Computed values

## Zr6FeSi2 in P-62m
DFT-r2SCAN results
interband ε2 (3 eV): 14
interband ε2 (5 eV): 9.9

## BN3Sr3 in P4/mmm
r²SCAN with HSE06 band edges results
p type limit above valence band: 0.28 eV
n type limit below conduction band: -0.58 eV

## InGa3N4(010) [Cm] [wurtzite (11-20)] deposited on MgGeAs2(100) [I-42d]
r²SCAN+rVV10 with HSE06 band edges results
valence offset (film less substrate): -1.00 eV
conduction offset (film less substrate): -0.33 eV

## Bi2CsCuS4 in Cmc21
r²SCAN+rVV10 results
distance to the next valence band: 0.00 eV